Computed values

| Crystal | Space group | Functional | Cell volume V [Å³] | Number of formula units Z |
|---|---|---|---|---|
| Ta<sub>2</sub>NbRe intermetallic | Fm-3m | rev-vdW-DF2 | 270.1 | 4 |